| Formula | Symmetry | Case | Method | Remark | Energy of formation [eV per atom] |
|---|---|---|---|---|---|
| AuSbTe | P3m1 | - | r2SCAN+rVV10 | - | -0.08 |
| CdBaS₂ | Pnma | - | r2SCAN | - | -1.62 |
| VKBr₆ | I-4 | - | r2SCAN+rVV10 | - | -1.03 |
| ReGaBeO₆ | P2₁ | - | r2SCAN+rVV10 | - | -2.05 |
| RhTcTa₂As₂ | P2₁/m | - | r2SCAN | - | -0.45 |
| HfCaLi₂O₄ | I-4m2 | - | PBEsol | - | -2.84 |
| strontium zinc oxysulfide | P6₃mc | - | r2SCAN | - | -2.05 |
| lithium tellurate | P4₁22 | - | r2SCAN | - | -1.68 |
| Au₃AsS₃ | R3c | - | LDA | doubtful: it includes the strain energy of another functional's geometry | -0.09 |
| Ac₂CaTe₃ | Immm | - | r2SCAN+rVV10 | - | -1.79 |
| NbTaC₂ | P4/mmm | 1 + 1 superlattice | MACE-MPA-0 (machine-learned potential) | - | -0.59 |
| BaTaO3 | P63/mmc | - | SevenNet-l3i5 (machine-learned potential) | - | -2.78 |